{"formula": "tetragonal Ge2 Nd1 Pt2", "sg": "I4/mmm, tetragonal", "xc": "r2SCAN+rVV10", "ρ_calc [g/cm^3]": 11.97, "energy relative to the most stable decomposition products [meV atom⁻¹]": 100, "density of states at the Fermi level [per eV per atom]": 0.52}
{"formula": "La3Si2", "sg": "P4/mbm", "measured": "density = 5.633 g/cm³ (X-ray)", "xc": "DFT (r2SCAN)", "ρ_calc [g/cm^3]": 5.55, "energy relative to the most stable decomposition products [meV atom⁻¹]": 12, "cohesive energy [eV atom⁻¹]": 4.93, "density of states at the Fermi level [per eV per atom]": 0.80}